## AlLi4O4Rb (C2221)
r²SCAN results
magnetic moment per formula unit: 0.00 μB

## hafnium oxysulfide (HfOS) (P213)
r²SCAN results
total magnetic moment: 0.00 μB per formula unit

## Fe4Ni3Pt (C2/m)
WC results
remark: another spin order may be lower
magnetic moment: 12.99 μB/formula unit

## CaLi2Se4Si (I-4)
r2SCAN+rVV10 results
M_tot per f.u.: 0.00 Bohr magnetons

## Co3Ni2Ga4Ge2 (Immm)
r²SCAN results
total spin moment: 2.52 μB/formula unit

## crednerite CuMnO2
PBE0 results
remark: in its own antiferromagnetic order
total magnetic moment: 0.00 μB/formula unit

## BaSr2CaNi (P4/mmm)
r²SCAN results
total spin moment per formula unit: 0.00 μB

## CoAu3Cl6 (C2/m)
r2SCAN+rVV10 results
total spin moment: 0.00 μB/formula unit